Simulation summary

[DFT-r2SCAN] CaLa3Si8 (space group P-4m2): smallest zone-centre mode Grüneisen parameter γi (ω > 50 cm⁻¹) = 0.83, Grüneisen parameter γ of the highest Γ-point mode = 1.30, pressure coefficient dν/dP of the highest optical mode at Γ = 8.04 cm⁻¹ per GPa, maximum phonon frequency ω_max at the Gamma point (no NAC) = 450 cm-1, pressure-induced shift rate of the highest-frequency Raman peak = 8.04 cm⁻¹ per GPa, hydrostatic bulk modulus = 73 GPa